Compound & Space group & Functional & Remark & Result \\
\hline
orthorhombic PdFe$_3$ & #65 & LDA & another spin order may be lower & net moment per formula unit 8.26 μB \\
hexagonal Fe$_6$BeSi & #187 & r2SCAN & - & net magnetisation per formula unit 14.31 μ_B \\
trigonal Mn$_2$RuC$_6$N$_6$ & #162 & PBEsol & - & total magnetic moment per formula unit 0.00 μB \\
orthorhombic MnSc$_2$TaN$_4$ & #63 & r2SCAN & - & magnetic moment 0.00 μB/formula unit \\
tetragonal ZrTiCo$_2$Ni$_{12}$ & #139 & r2SCAN & another spin order may be lower & total spin moment 8.26 μB per formula unit \\
tetragonal Cs$_3$RhO$_4$ & #139 & PBEsol+SOC & another spin order may be lower & magnetic moment per formula unit 1.97 μB \\
trigonal NaCaGdF$_6$ & #143 & r2SCAN & - & net moment per formula unit 0.00 μB \\
NiCl2 & Fd-3m & r2SCAN+U+rVV10 & - & net magnetisation per formula unit 2.00 μ_B \\
KLiRuCl6 & P-31c & r2SCAN+rVV10 & - & net magnetisation per formula unit 2.00 μ_B \\
rhombohedral LiNdSe$_2$ & #166 & r2SCAN+rVV10 & 4f moments left out & net magnetisation 0.00 μB per formula unit \\
calcite-type FeBO3 & R-3c & rev-vdW-DF2 & in its own antiferromagnetic order & net magnetic moment 0.00 μB/formula unit \\
Ce3GeSi5 & P-62m & PBE & - & net magnetisation 0.00 μB per formula unit \\